LDA gives trigonal ordered In0.75Al0.25As in #156 a cell volume V of 209.3 Å³, a number of atoms in the cell of 8 and a volume per atom of 26.16 Å³.

PBE predicts that tetragonal Mo3Al5 in #123 has a cell volume V (Z = 1) of 122.4 Å³.

r2SCAN gives cubic Mn8Ni6ZnGaSb8 in #216 a cell volume V (96 atoms) of 1748 Å³.

vdW-DF3-opt2 gives alpha-ZrI2 a cell volume V (Z = 4) of 377.5 Å³.

PBEsol gives hexagonal La3MnGa3Ge2 in #189 (remark: not the ground state) a cell volume V of 193.8 Å³, a number of atoms in the cell of 9 and a volume per atom of 21.53 Å³.

r2SCAN predicts that orthorhombic ordered Ba0.5Sr0.5HfN2 in #36 has a cell volume V of 622.1 Å³ and a number of atoms in the cell of 32.

PET-OMat-S (machine-learned potential) gives TaNbAs4 in P2/m a cell volume V of 221.6 Å³ and a number of formula units Z of 2.

PBEsol predicts that tetragonal TiCo2Al3 in #123 has a cell volume V of 76.38 Å³ and a number of atoms in the cell of 6.

r2SCAN gives hcp Lu a cell volume V of 57.99 Å³ and a number of atoms in the cell of 2.

PBEsol gives rhombohedral Li2TaNbO6 in #146 a cell volume V (hexagonal axes) of 315.3 Å³, a number of formula units Z of 3 and a volume per atom of 10.51 Å³.

PBEsol gives orthorhombic Ca2BiI in #74 a cell volume V of 1078 Å³ and a number of atoms in the cell of 32.

PBE predicts that tetragonal ScCu2PS2 in #139 has a cell volume V of 224.9 Å³ and a number of atoms in the cell of 12.